DFT results

Calculations on the (110) face of Ti6CN2 (space group P4_2/mnm, no. 136) with DFT-r2SCAN (remark: on (110), next to Ti) yield an energy barrier for NH3 dissociation from the molecularly adsorbed state (r²SCAN) of 0.26 eV, a final-state energy for NH3 dissociation onto adjacent sites (r2SCAN) of -3.68 eV and a r2SCAN saddle-point energy for NH3 dissociation of -0.976 eV.